Within r²SCAN, Zn2(BO3)(OH) (space group P21) is found to have a maximum Pockels coefficient r<sub>max</sub> of 1.63 pm/V, a max. electro-optic FOM (n³r) of 7.78 pm/V and a max. EO figure of merit n³r/ε<sub>r</sub> (ε<sub>r</sub> parallel to the field) of 1.37 pm/V.